{"formula": "tantalum tungsten silicide (Ta₂W₃Si₁₀)", "sg": "Cccm, no. 66", "xc": "DFT-r2SCAN", "magnetic moment per formula unit [μB]": 0.00}
{"formula": "HgAuSeF", "sg": "P21/m", "xc": "DFT-r2SCAN", "magnetic moment [μB/formula unit]": 0.00}
{"formula": "gadolinium sulfofluoride", "sg": "P4/nmm, no. 129", "xc": "PBEsol+U", "remark": "other calculations of this phase find no net moment", "M_tot [μB per formula unit]": 7.00}
{"formula": "zirconium tin oxide (ZrSnO₃)", "sg": "R-3c, no. 167", "xc": "DFT-r2SCAN", "total magnetic moment [μB per formula unit]": 0.00}
{"formula": "ZrMoMn intermetallic", "sg": "Amm2, no. 38", "xc": "DFT-PBE", "net moment [μB/formula unit]": 0.00}
{"formula": "VFe intermetallic", "sg": "Pm-3m, no. 221", "xc": "DFT-PBEsol", "total spin moment per formula unit [μB]": 0.77}
{"formula": "Sm11Rh4Hg9", "sg": "Cmmm", "xc": "DFT-r2SCAN", "remark": "4f moments left out", "net magnetic moment [μB/formula unit]": 0.00}
{"formula": "Tl₂Ag₂SiS₄", "sg": "C2/c, no. 15", "xc": "r²SCAN+rVV10", "net magnetic moment [μB per formula unit]": 0.00}
{"formula": "BaZr6Sn", "sg": "Cmcm", "xc": "DFT-r2SCAN", "total spin moment [μB per formula unit]": 0.00}
{"formula": "lanthanum rhodium telluride (La₉Rh₂Te₇)", "sg": "Immm, no. 71", "xc": "r²SCAN+rVV10", "magnetic moment per formula unit [μB]": 0.00}
{"formula": "Cu3Au-type Ni₃Mn", "xc": "PW91", "magnetic moment [μB/formula unit]": 4.74}
{"formula": "pyrochlore sodium metatantalate", "xc": "r²SCANh", "total spin moment [μB/formula unit]": 0.00}
{"formula": "Lu₂HSe", "sg": "P4/nmm, no. 129", "xc": "DFT-r2SCAN", "magnetic moment [μB per formula unit]": 0.00}
{"formula": "manganese cobalt oxide (MnCoO₃)", "sg": "R-3, no. 148", "xc": "DFT-r2SCAN", "remark": "not the ground state", "total magnetic moment per formula unit [μB]": 6.00}
{"formula": "lithium titanium sulfide (LiTi₂S₄)", "sg": "P-3m1, no. 164", "xc": "DFT-r2SCAN", "net magnetic moment [μB/formula unit]": 0.00}
{"formula": "gallium aluminum nitride (GaAlN₂)", "sg": "Pna2₁, no. 33", "xc": "DFT-r2SCAN", "total magnetic moment [μB per formula unit]": 0.00}
{"formula": "Y₅Ru intermetallic", "sg": "C2/m, no. 12", "xc": "DFT-r2SCAN", "total spin moment per formula unit [μB]": 0.00}
{"formula": "Fe6Ga2Al", "sg": "C2/m", "xc": "DFT-r2SCAN", "net moment [μB/formula unit]": 15.15}
{"formula": "Sc2FeZn4Ge2", "sg": "I4/mmm", "xc": "HISS", "remark": "another spin order may be lower", "magnetic moment per formula unit [μB]": 2.79}
{"formula": "Gd₂Co₂B₃C", "sg": "P1, no. 1", "xc": "DFT-HSE06", "remark": "another spin order may be lower", "total magnetic moment per formula unit [μ_B]": 16.48}
{"formula": "Y₅Pb₄ intermetallic", "sg": "Cmce, no. 64", "xc": "DFT-r2SCAN", "total spin moment [μB/formula unit]": 0.00}
{"formula": "PbICl", "sg": "P4/nmm", "xc": "r²SCAN+rVV10", "net magnetic moment [μB/formula unit]": 0.00}
{"formula": "lanthanum nickel antimonide (LaNiSb)", "sg": "F-43m, no. 216", "xc": "DFT-r2SCAN", "magnetic moment per formula unit [μB]": 0.00}
{"formula": "MgHg(SCN)₄", "sg": "P-1, no. 2", "xc": "DFT-r2SCAN", "total magnetic moment [μB per formula unit]": 0.00}
{"formula": "zinc nickel oxide (Zn₂NiO₃)", "sg": "P-3m1, no. 164", "xc": "TASK", "remark": "other calculations of this phase find no net moment", "net moment [μB/formula unit]": 2.00}
{"formula": "Fe₂Ga intermetallic", "sg": "P6₂22, no. 180", "xc": "DFT-r2SCAN", "magnetic moment [μB per formula unit]": 5.00}
{"formula": "lithium nickel copper nitride (Li₆Ni₂CuN₃)", "sg": "P-3m1, no. 164", "xc": "DFT-r2SCAN", "magnetic moment [μB per formula unit]": 0.00}
{"formula": "Th(SO₄)F₂", "sg": "P4/n, no. 85", "xc": "DFT-r2SCAN", "total spin moment [μB per formula unit]": 0.00}
{"formula": "cobalt thiophosphate", "sg": "C2/m, no. 12", "xc": "BLYP", "remark": "it relaxed far from the starting structure; in its own antiferromagnetic order", "total spin moment per formula unit [μB]": 0.00}
{"formula": "W2Fe4O9", "sg": "P-3c1", "xc": "PBE+U", "remark": "another spin order may be lower", "magnetic moment [μB/formula unit]": 14.00}
{"formula": "Ti2MoB6", "sg": "P6/mmm", "xc": "DFT-r2SCAN", "magnetic moment [μB per formula unit]": 0.00}
{"formula": "RhPdCu2Sn8Sb4", "sg": "I4/mmm", "xc": "DFT-r2SCAN", "magnetic moment [μB per formula unit]": 0.00}